First-principles data

RuMoB4 (space group P-6m2) was studied in time-dependent r2SCAN, where its main peak of electron energy loss by TDDFT equals 25.9 eV.
Within r2SCAN with HSE06 band edges, antisite Ti on the Ca sublattice (TiCa) in TiCa2O4 (space group Pnma) (4a site (0, 0, 0), most favorable growth conditions for the defect) (remark: further charges may be stable) is found to have a formation energy with Fermi level in mid gap of -0.44 eV.
Within r2SCAN, Pt3SnBi5 (space group P2/m) is found to have a formation energy of -0.3 eV per atom.
Within PBEsol, the (100) surface of Ga2La5 (space group C2/c) (8.0-Å-thick slab) is found to have a density of states within about 0.2 eV of the Fermi level of 1.332 states/eV per atom.
Within r2SCAN, V3TiO9 (space group C2/c) is found to have a nearest neighbours (V–O) of 1.69 Å and a nearest neighbours (Ti–O) of 1.94 Å.
Cmcm MgTi2O5(110) on R-3 MgTiO3(01-12) was studied in r2SCAN+rVV10 with HSE06 band edges, where its valence offset (film less substrate) equals -0.242 eV and its conduction offset (film less substrate) equals -1.06 eV.
ZnRhCoGe (space group F-43m) was studied in r2SCAN, where its shear modulus equals 63.4 GPa, its Young's modulus equals 171 GPa, its Poisson ratio equals 0.35, its density equals 9.80 g/cm³, its hydrostatic bulk modulus equals 185 GPa and its universal anisotropy index equals 0.40.
Within SCAN, Cd2SSe (space group P3m1) (remark: doubtful: it includes the strain energy of another functional's geometry) is found to have an energy relative to the P-4m2 structure of 0.99 meV/atom.
Mg4SnSi (space group R-3m) (at 300 K) was studied in r2SCAN, where its frequency below which heat is carried in 100 nm grains (50%) equals 80 cm-1 and its frequency below which heat is carried in 100 nm grains (90%) equals 218 cm-1.
Ta (100) [Im-3m] on top of MgSc2S4 (100) [Fd-3m] was studied in r2SCAN+rVV10, where its shortest distance across equals 2.51 Å and its interface dipole equals -1.51 eV.
InZnAgF6 (space group P-31c) (at 300 kelvin) was studied in r2SCAN, where its lattice thermal conductivity equals 1.3 W/(m K), its isotopically pure lattice thermal conductivity equals 1.3 W/(m K), its lattice thermal conductivity in 100 nm grains equals 1.2 W/(m K), its lattice thermal diffusivity equals 0.53 mm²/s, its isochoric heat capacity equals 2.49 MJ/(m³ K) and its heat capacity weighted anharmonic linewidth percent of frequency equals 5.9.
chalcopyrite magnesium silicon arsenide (space group I-42d) ((100)-plane biaxial strain: +1.6%) was studied in PBEsol, where its lowest optical phonon at the zone centre (negative if imaginary) equals 71.42 cm⁻¹, its mean lattice thermal conductivity at 300 K equals 12.80 W/(m K), its lattice thermal conductivity across the c axis at 300 K equals 12.83 W/(m K), its lattice thermal conductivity along the c axis at 300 K equals 12.76 W/(m K) and its mean lattice thermal conductivity at 300 K with a single isotope of each element equals 12.93 W/(m K).
Within r2SCAN, the (110) surface of MgPtNbO6 (space group P42nm) (ending in 3 O over Mg2Pt2Nb2O6) is found to have an outer atoms move out from slab middle (O) of 0.05 Å.
Within r2SCAN, the (100) surface of La2BiCuS5 (space group Pnma) (ending in S over Bi) is found to have a filled surface states above valence top of 0.59 eV and a tensile surface stress averaged over directions of 0.2 N/m.
The (120) surface of Ni3Ga2As (space group Pnma) (no spin) was studied in PBEsol, where its surface energy equals 1.5 J/m².
Within r2SCAN, Lu3O4 (space group C2/c) is found to have a volume of 15 Å³ per atom.